At the GGA-PBEsol level, AlAsS₃Se [P1, triclinic] shows a mean atomic volume of 24.1 Å^3/atom. According to r2SCAN0, cryolite-type potassium hexafluoroyttrate [P2₁/c, monoclinic] has a mean atomic volume of 18.3 Å^3/atom.